| Crystal | Symmetry | Theory | per-atom electron population of the occupied Ga(4p) states | Mean energy of the filled gallium 4p states measured from the Fermi level [eV] | per-atom electron population of the occupied C(2p) states | Mean energy of the filled carbon 2p states measured from the Fermi level [eV] |
|---|---|---|---|---|---|---|
| Ga<sub>2</sub>Mn<sub>3</sub>CrC<sub>2</sub> | P3m1 | r2SCAN | 2.3 | -3.88 | 3.3 | -5.17 |